Crystal	Space group	Theory	Result
ordered Mg0.5Zn0.5Se0.75Te0.25	C2	PET-OMAD-S (machine-learned potential)	volume of the conventional unit cell (16 atoms) 411.2 Å³; volume per atom 25.70 Å³
CaSn2ZnO4	Imm2	SevenNet-l3i5+D3(BJ) (machine-learned potential)	volume of the conventional unit cell (Z = 2) 272.6 Å³; volume per atom 17.03 Å³